* MgCr2O4 (Fd-3m): DFT (PBEsol) (remark: not the ground state) conventional cell volume 580.1 Å³, number of formula units Z 8
* HfMnAs (Pnma): DFT (r2SCAN) cell volume V 191.2 Å³, number of atoms in the cell 12
* InAlP2 (P3m1): GFN1-xTB (tight binding) unit cell volume 191.4 Å³, number of atoms in the cell 8, volume per atom 23.93 Å³
* Ta3W13 (Amm2): DFT (r2SCAN) unit cell volume 521.3 Å³, number of formula units Z 2
* TiTa₂SnS₈ (P2/m): r2SCAN+D3(BJ)-ATM conventional cell volume (12 atoms) 250.3 Å³
* Ti₂Co₂NiSi₄ (P3m1): DFT (PBEsol) conventional cell volume 123.0 Å³, number of atoms in the cell 9, volume per atom 13.67 Å³
* ordered Zr₀.₅Ti₀.₅Se₂ (P2/m): r2SCAN+D3(BJ) volume of the conventional unit cell (6 atoms) 142.0 Å³
* Na₃Al₂Sn₂Bi (Cmc2₁): r2SCAN+rVV10 volume of the conventional unit cell (Z = 4) 860.5 Å³, volume per atom 26.89 Å³
* MnCo₆Pt (P4/mmm): DFT (PBEsol) (remark: doubtful) unit cell volume (8 atoms) 87.85 Å³, volume per atom 10.98 Å³
* Al₄SbP₃ (P-43m): DFT (PBEsol) conventional cell volume 179.6 Å³, number of formula units Z 1
* LaPd₃Pt₂ (P6/mmm): DFT (PBEsol) cell volume V (6 atoms) 108.6 Å³
* thallium calcium bromide (TlCaBr₃) (Cmcm): r2SCAN+rVV10 unit cell volume (20 atoms) 635.6 Å³
* Mg₂YSi₂ (P4/mmm): HSE12 unit-cell volume (Z = 1) 100.1 Å³
* AuSbTe₂ (Amm2): PET-MAD-S 1.6 (machine-learned potential) cell volume 217.0 Å³, number of atoms in the cell 8
* SrCu₁₆Cd₇Sn₈S₃₂ (I-42m): r2SCANh volume of the conventional unit cell 2744 Å³, number of formula units Z 2
* RhAlCl₆ (C2): SevenNet-0+D3(BJ) (machine-learned potential) cell volume V (Z = 2) 358.2 Å³
* K₂AgAuS₂ (C2/m): DFT (r2SCAN) unit cell volume 322.3 Å³, number of atoms in the cell 12, volume per atom 26.86 Å³
* NaBiSeTe (R3m): vdW-DF-C09 conventional cell volume (hexagonal axes, Z = 3) 353.2 Å³
* Zr₅ZnPb₃ (P6₃/mcm): DFT (r2SCAN) unit cell volume 397.0 Å³, number of formula units Z 2
* TiAl12 (Im-3): DFT (PBE) unit cell volume 447.3 Å³, number of formula units Z 2
* Al5InP2As4 (P3m1): GFN1-xTB (tight binding) conventional cell volume 266.5 Å³, number of formula units Z 1
* AuRhS2 (R-3m): DFT (r2SCAN) volume of the unit cell (hexagonal axes, 12 atoms) 227.8 Å³
* otavite (cadmium carbonate): DFT (r2SCAN) volume of the conventional unit cell (hexagonal axes) 345.0 Å³, number of formula units Z 6
* ordered PtNiGe₀.₅Si₁.₅ (Pm): PW91 unit cell volume 115.0 Å³, number of atoms in the cell 8
* Cd₄BeSTe₄ (R3m): DFT (r2SCAN) volume of the conventional unit cell (hexagonal axes) 918.7 Å³, number of formula units Z 3
* SnCu (R-3m): DFT (PBEsol) cell volume V (hexagonal axes, Z = 3) 109.2 Å³, volume per atom 18.21 Å³
* calcium peroxide (CaO₂) (Immm): PET-OMat-S (machine-learned potential) unit-cell volume 78.74 Å³, number of formula units Z 2
* L10 CoPt: DFT (PBEsol) volume of the conventional unit cell (Z = 1) 25.90 Å³
* Cd₃PBi (Pmm2): DFT (PBEsol) unit-cell volume (Z = 1) 136.0 Å³
* Ti₅SnP₆ (C2/m): DFT (PBE) unit cell volume 399.0 Å³, number of formula units Z 2, volume per atom 16.62 Å³
* TaVC (P3m1): DFT (LDA) cell volume (Z = 1) 35.93 Å³
* VSi₃C₄ (Cm): hybrid DFT (HSE06) unit cell volume 171.6 Å³, number of formula units Z 2